Simulation summary

monoclinic NiSbP2O8 in P2_1/m
functional: r²SCAN+U
remark: has imaginary modes; may be too low, without LO-TO splitting
highest phonon frequency: 1266 cm-1

monoclinic HgMg2Se3 in Cc, vacancy on the Hg sublattice (VHg), growth conditions giving the lowest defect formation energy
functional: r²SCAN+rVV10 with HSE06 band edges
formation energy with Fermi level at valence band top (charge +3): 1.29 eV
formation energy with Fermi level at valence band top (charge +2): 1.08 eV
formation energy with Fermi level at valence band top (charge +1): 2.42 eV
formation energy with Fermi level at valence band top (charge 0): 2.56 eV
formation energy with Fermi level at valence band top (charge -1): 2.94 eV
formation energy with Fermi level at valence band top (charge -2): 4.30 eV

Im-3m Ta(110)/Fm-3m LaSe(100) junction
functional: r²SCAN+rVV10
work of separation: 1.97 J/m²
shortest distance across: 2.72 Å
contact potential: 2.64 eV

hexagonal Zr2HfB6 in P6/mmm
functional: r²SCAN
plasma energy (a): 4.7 eV
plasma energy (c): 4.5 eV

monoclinic Cr2Cs3O8H in C2/c
functional: r²SCAN
electrons per atom (filled shells, Cs 5p): 5.9
band centre from the valence band top (filled shells, Cs 5p): -5.67 eV
electrons per atom (filled shells, Cr 3d): 3.9
band centre from the valence band top (filled shells, Cr 3d): -3.08 eV
electrons per atom (filled shells, O 2p): 4.8
band centre from the valence band top (filled shells, O 2p): -1.63 eV

Na2DyBiS4 in P2/m
functional: r²SCAN
volume: 23.3 Å³ per atom

orthorhombic HgLi2GeS2Se2 in Fmm2
functional: revTPSS
volume: 23.2 Å³ per atom

cubic Cr2MgSe4 in Fd-3m
functional: r²SCAN
bulk over shear modulus: 2.46
longitudinal sound speed: 4.80 km/s
transverse sound speed: 2.46 km/s
mean sound speed: 2.76 km/s
Debye temperature: 293 K
minimum lattice thermal conductivity: 0.69 W/(m K)

orthorhombic B7N3P3As in Imm2
functional: PBEsol
volume: 9.2 Å³ per atom

Sr2Pd2Al in Fdd2, Sr migration by the vacancy mechanism, path: the easiest
functional: r²SCAN on a learned potential's paths
migration barrier: 0.48 eV

triclinic Mn2BiCl8 in P-1
functional: r²SCAN+U+rVV10
band centre from the valence band top (filled shells, Cl 3p): -2.45 eV

C2/m CoGe(100)/P-3m1 HfSe2(0001) junction
functional: r²SCAN+rVV10
shortest distance across: 2.43 Å
interface dipole: -0.30 eV

Te-Si-Ge glass (28 at.% Si and 10 at.% Ge, balance Te)
functional: r²SCAN with HSE06's shift
remark: a learned potential made the glass; this method failed a lab check: Tauc gap, between like materials
calculated Tauc gap: 0.935 eV

orthorhombic FeScB2 in Pnma
functional: r²SCAN
volume: 10.2 Å³ per atom

bixbyite dysprosium sesquioxide, Mo on the Dy site (MoDy)
functional: the study of a defect in HSE06 (with r²SCAN's lattice and size correction)
remark: 4f levels left out
defect's donor level by HSE06, below the conduction-band bottom: 1.90 eV
defect's acceptor level by HSE06, above the valence-band top: 5.05 eV
defect's deepest level by HSE06, from the nearer band edge: 2.74 eV

BaGaSnH in P3m1
functional: HSE06+SOC
undoped Seebeck coefficient (a, 600 K): -2 μV/K
undoped Seebeck coefficient (a, 900 K): -62 μV/K
undoped Seebeck coefficient (c, 600 K): -217 μV/K
undoped Seebeck coefficient (c, 900 K): -234 μV/K